Calculated properties

## HoPdAs (space group Pnma, no. 62)
r²SCAN results
remark: metallic, and in good metals electrons carry most of the heat
B/G ratio: 2.09
longitudinal sound velocity: 4.38 km/s
shear wave velocity: 2.36 km/s
mean sound speed: 2.64 km/s
Θ_D: 295 K
κ_L,min: 0.71 W m⁻¹ K⁻¹

## AgInGeTe₄ (space group I-4, no. 82), Mg_In, defect formation energy minimized over growth conditions
r2SCAN+rVV10 with HSE06 band edges results
defect formation energy of the 0 charge state for E_F at the valence band edge: 0.84 eV
defect formation energy of the -1 charge state for E_F at the valence band edge: 0.87 eV

## YFe₁₂B₆ (space group R-3m, no. 166)
r2SCAN + SOC results
magnetocrystalline anisotropy constant: -0.92 MJ/m³
magnetocrystalline anisotropy (MCA): -0.095 meV per magnetic atom
net spin magnetization: 1.52 T

## Ba₂Sr₃Pd (space group Immm, no. 71)
SevenNet-0 (machine-learned potential) results
arithmetic mean of the Voigt and Reuss shear moduli: 5.45 GPa
modulus of elasticity (Hill average): 14.06 GPa
Poisson's ratio (Hill): 0.291
longitudinal acoustic velocity (polycrystalline average): 2.307 km/s
isotropic aggregate V_S: 1.253 km/s
Debye temperature Θ_D from the average sound velocity: 112.0 K